First-principles data

RhSiSe (space group #14) by QSGW → computed E_gap 1.07 eV
Zr3O (space group #167), temperature: 600 K by r²SCAN → cubic anharmonic force as a percentage of the harmonic force at classical thermal displacements 19, percentage contribution of four-phonon processes to the scattering of heat-carrying phonons 8, percentage contribution of tunneling to thermal conductivity 2
YSc3 (space group #44) by r²SCAN → nearest-neighbour spacing d(Sc–Sc) 3.32 Å, d_NN(Y–Sc) 3.34 Å
Li2GeTe3 (space group #44) by r²SCAN → lowest zone-center optical phonon frequency (negative if imaginary) 27.16 1/cm